Simulation summary

compound; space group; system; functional; remark; result
tetragonal ThRh4B4; P42/nmc; (100) face, B termination above 2 Rh; r2SCAN; -; electron work function 4.79 eV
Li4Al2Ti5Nb4O25; P1; -; r2SCAN; -; density 3.90 g/cc
monoclinic Y4IrSeS2; P2/m; -; r2SCAN; metallic, and in good metals electrons carry most of the heat; "ratio of bulk modulus to shear modulus 1.92; compressional wave velocity 4.61 km s⁻¹; S-wave velocity VS 2.56 km s⁻¹; vm 2.85 km s⁻¹; Debye temperature 298 K; minimum lattice thermal conductivity 0.67 W/(m·K)"
hexagonal BiZr4N2S; P-6m2; -; r2SCAN; -; "free-carrier plasma frequency 4.02 eV; root-mean-square Fermi velocity 4.82 ×10⁵ m/s; bulk resistivity × electron mean free path 16.4 ×10⁻¹⁶ Ω m²; smallest intraband plasma frequency 3.29 eV; maximum Drude plasma frequency 4.34 eV; ρλ along the most favorable axis 14.0 ×10⁻¹⁶ Ω m²"